Computed values

crystal	symmetry	functional	modulus of rigidity [GPa]	E [GPa]	Poisson coefficient	density [g cm⁻³]	incompressibility K [GPa]	AU
Sr4Ag3Sn	Pmm2	DFT-r2SCAN	14.9	38.4	0.29	5.05	30.3	0.47
Ir1 La6 Te2	P-62m	r2SCAN+rVV10	29.3	74.1	0.26	7.77	52.5	0.17